We ran r²SCAN+rVV10 on SnIrS4 [Pnma] and found that its ρ is 6.26 g cm⁻³, its energy above the convex hull of competing phases is 11 meV per atom and its crystal binding energy relative to isolated atoms is 4.41 eV/atom.
We ran PBEsol on BiSbTe2Se2 [Cm] (1/1 superlattice) and found that its ρ is 6.419 g cm⁻³, its mean nearest-neighbour distance is 2.709 Å, its length of lattice vector a is 16.38 Å, its lattice parameter b is 4.244 Å, its unit-cell parameter c is 5.908 Å and its β angle of the conventional unit cell is 110.5 °.
We ran r2SCAN on Y2HfZrSb2 [Immm] and found that its ρ is 7.582 g cm⁻³, its mean nearest-neighbour distance is 3.060 Å, its avg. distance from Zr to its 8 NNs is 3.041 Å and its avg. distance from Hf to its 8 NNs is 3.035 Å.
We ran r²SCAN+rVV10 on Y2O2Se [P-3m1] and found that its ρ is 5.59 g cm⁻³, its energy above the convex hull of competing phases is -94 meV per atom and its crystal binding energy relative to isolated atoms is 6.87 eV/atom.
We ran HSE06+D3 on F [R-3m] (external pressure of 1 GPa) (remark: doubtful: the pseudopotential, basis or grid may have caused an error) and found that its ρ is 2.219 g cm⁻³. Measurements on F2 (solid) at ambient pressure find a density of 1.9 g/cm³.
We ran r2SCAN on Hf2Ti3BN4 [C2/m] and found that its ρ is 8.73 g cm⁻³, its energy above the convex hull of competing phases is 87 meV per atom, its crystal binding energy relative to isolated atoms is 6.88 eV/atom and its total DOS at the Fermi energy is 0.30 per eV per atom.
We ran r2SCAN on Ti3HfO [Pm-3m] and found that its ρ is 7.458 g cm⁻³, its mean nearest-neighbour distance is 2.286 Å, its length of lattice vector a is 4.222 Å and its mean distance between the hafnium site and the 12 closest atoms is 2.986 Å.
We ran r2SCAN on MgSiO3 [Pnma] and found that its ρ is 3.34 g cm⁻³, its energy above the convex hull of competing phases is 45 meV per atom and its crystal binding energy relative to isolated atoms is 6.00 eV/atom. In the lab, MgSiO3 (phase not stated) shows a density of 3.16 g/cm³.
We ran PBEsol on K3La2TbS6 [C2/m] and found that its ρ is 3.796 g cm⁻³, its mean nearest-neighbour distance is 2.885 Å, its length of lattice vector a is 7.219 Å, its lattice parameter b is 12.50 Å, its unit-cell parameter c is 7.625 Å and its β angle of the conventional unit cell is 108.4 °.
When delta-ZrH2 [Fm-3m] is calculated with r2SCAN, the ρ is 5.61 g cm⁻³, the energy above the convex hull of competing phases is 10 meV per atom, the crystal binding energy relative to isolated atoms is 4.07 eV/atom and the total DOS at the Fermi energy is 0.52 per eV per atom. Experimentally, ZrH2 (I4/mmm) has a density of 5.6 g/cm³ (298 K) and a cohesive energy of 4.19 eV per atom.
We ran r²SCAN+rVV10 on Ga2SnTe [I-42d] and found that its ρ is 5.42 g cm⁻³, its energy above the convex hull of competing phases is 41 meV per atom and its crystal binding energy relative to isolated atoms is 3.15 eV/atom.
We ran r²SCAN+rVV10 on amorphous Ge30Se13Te57 (remark: a learned potential made the glass) and found that its mass density is 5.227 g cm⁻³, its Young's modulus (Y) is 20.528 GPa, its mean coordination number ⟨r⟩ is 2.640, its mean bond length is 2.624 Å and its energy of formation is 0.016 eV/atom.
We ran r²SCAN+rVV10 on Ca3SnTe4 [P4/mmm] and found that its ρ is 4.85 g cm⁻³, its energy above the convex hull of competing phases is 12 meV per atom and its crystal binding energy relative to isolated atoms is 4.02 eV/atom.
We ran r²SCAN+rVV10 on Li2Mg5Ti3O5N3F2 [P4mm] and found that its ρ is 3.99 g cm⁻³, its energy above the convex hull of competing phases is 42 meV per atom and its total DOS at the Fermi energy is 0.11 per eV per atom.
When Sn4TeS3 [R3] is calculated with r²SCAN+rVV10, the ρ is 5.06 g cm⁻³, the energy above the convex hull of competing phases is 72 meV per atom and the crystal binding energy relative to isolated atoms is 3.59 eV/atom.
When MgHfO3 [R-3] is calculated with r2SCAN, the ρ is 7.27 g cm⁻³, the energy above the convex hull of competing phases is 56 meV per atom and the crystal binding energy relative to isolated atoms is 6.73 eV/atom.
When Zn2SiSe4 [I-42m] is calculated with r²SCAN+rVV10, the ρ is 4.79 g cm⁻³, the energy above the convex hull of competing phases is 5 meV per atom and the crystal binding energy relative to isolated atoms is 3.40 eV/atom.
We ran r²SCAN+rVV10 on amorphous Zr81Ba19 oxide (remark: a learned potential made the glass) and found that its mass density is 5.360 g cm⁻³, its Young's modulus (Y) is 108.824 GPa, its average coordination number of the cations is 6.549, its mean bond length is 2.283 Å and its energy of formation is -3.604 eV/atom.
We ran r2SCAN on Ti3SnO8 [P2/m] and found that its ρ is 4.99 g cm⁻³, its energy above the convex hull of competing phases is 26 meV per atom and its crystal binding energy relative to isolated atoms is 6.27 eV/atom.
We ran r²SCAN+rVV10 on amorphous Si64Al36 oxynitride with 55% N (remark: a learned potential made the glass) and found that its mass density is 2.97 g cm⁻³.
When double perovskite Sr2YbSbO6 is calculated with r2SCAN, the ρ is 6.81 g cm⁻³.
When CuNbO3F [P-1] is calculated with r²SCAN+U+rVV10, the ρ is 5.05 g cm⁻³ and the energy above the convex hull of competing phases is 6 meV per atom.
When Ir7Pd32W61 glass is calculated with r2SCAN (remark: a learned potential made the glass), the mass density is 16.641 g cm⁻³, the mean coordination number ⟨r⟩ is 12.331, the mean bond length is 2.821 Å and the energy of formation is 0.271 eV/atom.
When Sn3Se7 [P-1] is calculated with r²SCAN+rVV10, the ρ is 5.64 g cm⁻³, the energy above the convex hull of competing phases is 15 meV per atom, the crystal binding energy relative to isolated atoms is 3.32 eV/atom and the total DOS at the Fermi energy is 0.06 per eV per atom.